Calculated properties

langasite-type CNGS, (10-10) surface / r2SCAN / valence band maximum below the vacuum level 6.73 eV